Q: What does r2SCAN meta-GGA give for LiMgPt2Sb2 (R3m, rhombohedral)?
A: The bulk modulus (K) is 99 GPa, the G-modulus is 30 GPa and the Young's modulus of elasticity is 82 GPa.